DFT results

## chalcopyrite BeSnAs2, at 300 K
r2SCAN results
phonon thermal conductivity in the a direction inside one 100 nm grain: 9.3 W m-1 K-1
lattice thermal conductivity κL of an individual 100 nm crystallite along the b axis: 9.3 W m-1 K-1
lattice thermal conductivity along the c axis within a single 100 nm grain: 7.6 W m-1 K-1

## FeGaRuO6 (P-31c), at 300 K
r2SCAN+U results
remark: metallic, and in good metals electrons carry most of the heat; the lattice part leaves out scattering by electrons, so may be too high
phonon thermal conductivity in the a direction inside one 100 nm grain: 3.9 W m-1 K-1
lattice thermal conductivity κL of an individual 100 nm crystallite along the b axis: 3.9 W m-1 K-1
lattice thermal conductivity along the c axis within a single 100 nm grain: 3.3 W m-1 K-1